r2SCAN meta-GGA gives Ba3ZrRuO7 (space group I4mm) a largest sphere-integrated spin magnetisation of 1.11 μB.
r2SCAN meta-GGA predicts that Ti3PdO (space group Pm-3m) has a Ti 3d partial density of states at the Fermi level per eV per Ti atom of 1.09, a Pd 4d partial density of states at the Fermi level per eV per Pd atom of 0.28 and an O 2p partial density of states at the Fermi level per eV per O atom of 0.029.
r2SCAN meta-GGA predicts that Np₃GaNa₄S₈ (space group #166) has a formation energy per atom of -1.65 eV atom⁻¹.
r2SCAN meta-GGA predicts that Ir₂HgS₄ (space group #227) has a 5d orbital population per Hg atom (occupied states) of 9.9, an occupied Hg 5d band center relative to the valence band maximum of -6.97 eV, a 5d orbital population per Ir atom (occupied states) of 7.6, an occupied Ir 5d band center relative to the valence band maximum of -2.64 eV, a 3p orbital population per S atom (occupied states) of 4.5 and an occupied S 3p band center relative to the valence band maximum of -4.10 eV.
r2SCAN meta-GGA predicts that Mn₃Ti₃N (space group #227) has a DOS at the Fermi level of 0.79 per eV per atom.
r2SCAN+rVV10 with HSE06 band edges predicts that CaSe(100) on top of CaS(100), fit 2 has a VBM of CaSe relative to CaS of 0.527 eV and a CBM of CaSe relative to CaS of -0.0218 eV.
r2SCAN meta-GGA predicts that V₃Ga₂Sr₃O₁₂ (space group #230) has a density of 4.88 g/cm³, an energy above the convex hull of competing phases of 93 meV atom⁻¹ and a cohesive energy of the solid of 5.67 eV atom⁻¹.
r2SCAN+rVV10 gives ScK₃Cl₆ (space group #148) a ΔE_hull of 34 meV atom⁻¹, a cohesive energy of the solid of 3.89 eV atom⁻¹ and a density of 2.00 g/cm³.
r2SCAN meta-GGA predicts that the (121) facet of Ag₄Ca (space group #87) (outermost layer Ag4Ca, subsurface Ag4Ca) has a work function of 3.48 eV.
r2SCAN meta-GGA predicts that Al₄Rh₅Cr (space group #123) has an atomic volume of 13.4 Å^3/atom.
PET-OMat-S (machine-learned potential) gives CrAs₂ (space group #12) (uniaxially strained by +3% along [001]) a strain-induced change in total energy of 8.701 meV atom⁻¹ and a uniaxial stress σ (positive in tension) of 5.898 GPa.
M05-2X predicts that La3CuPbS7 (space group P63) has a theoretical band gap of 4.09 eV.